First-principles data

RhCo (P6₃/mmc, no. 194); PBEsol (remark: other calculations of this phase find no net moment); total magnetic moment per formula unit 2.27 μB
NaNbS₃ (R3̄, no. 148); r2SCAN+rVV10; net moment 0.00 μB/formula unit
CrVHfN₃ (P3m1, no. 156); WC (remark: another spin order may be lower); total magnetic moment 2.22 μB/formula unit
BaMn₅O₇ (P6₃mc, no. 186); PBE+U (remark: another spin order may be lower); net moment 23.00 μB/formula unit
Cs₂Tl₃Zn₂F₉ (I4/mmm, no. 139); r2SCAN+rVV10; magnetic moment 0.00 μB per formula unit
LaMnCuGe2 (P4/nmm); r²SCAN; net moment 0.00 μB/formula unit
Tl₂ICl (I4̄m2, no. 119); r2SCAN+rVV10; magnetic moment 0.00 μB per formula unit
Tl₂I₃Br (P4/nmm, no. 129); r2SCAN+rVV10; magnetic moment per formula unit 0.00 μB
Fe₅PtPdNi₃ (P4mm, no. 99); PBEsol+SOC (remark: another spin order may be lower); magnetic moment 16.07 μB per formula unit
Nb₅TiC₃N₃ (P3m1, no. 156); PBEsol (remark: another spin order may be lower); magnetic moment 0.57 μB per formula unit
tungstenite (tungsten disulphide) (P6₃/mmc, no. 194); vdW-DF3-opt2; magnetic moment 0.00 μB/formula unit
IrZn₂ (Cmcm, no. 63); r2SCAN+rVV10; total spin moment 0.00 μB per formula unit